Simulation summary

crystal	space group	method	remark	result
Rb4NaPu3O12	#12	r2SCAN+U	-	magnetic moment 3.0 μB per formula unit
Cr2TiN2H	#164	DFT-PBEsol	-	total spin moment 0.00 μB/formula unit
Gd3RhPt2Sn3	#189	DFT-PBE	-	net magnetic moment 0.00 μB per formula unit
MoF5	C2/m	OFR2	in its own antiferromagnetic order	total spin moment 0.00 μB per formula unit
Fe2Ir2O7	Fd-3m	DFT-PBEsol	not the ground state	total spin moment 7.37 μB per formula unit
IrSeI	#131	rev-vdW-DF2	-	magnetic moment 0.00 μB per formula unit
LiAsSeS	#9	r2SCAN+rVV10	-	total spin moment per formula unit 0.00 μB
ZrMoO5	#15	DFT-HSE06	-	magnetic moment 0.00 μB per formula unit